Calculated properties

## intermetallic SrZrAu2Zn2 (P-3m1)
PBEsol results
cell volume: 125.9 Å³
number of atoms in the cell: 6

## cubic BaFeO3 (Pm-3m)
r2SCAN results
cell volume (5 atoms): 61.14 Å³

## titanium vanadium tungsten oxide TiV2WO10 (Pmn2_1)
PBE results
cell volume (28 atoms): 449.6 Å³

## Sn2Pb2SeSTe2 (Pm)
r²SCAN+rVV10+SOC results
cell volume (8 atoms): 237.7 Å³
volume per atom: 29.71 Å³

## copper ruthenium oxide CuRuO4 (Pnc2)
HSE06 results
cell volume (Z = 2): 118.8 Å³

## hafnium zirconium tantalum oxide HfZrTa2O9 (Pm)
HSE06 results
cell volume: 181.6 Å³
number of atoms in the cell: 13

## ZnGePAs (Cc)
PET-MAD-S 1.6 (machine-learned potential) results
cell volume: 339.9 Å³
number of atoms in the cell: 16
volume per atom: 21.24 Å³

## GaV2O4 (I-4m2)
HSE06 results
cell volume: 291.5 Å³
number of atoms in the cell: 28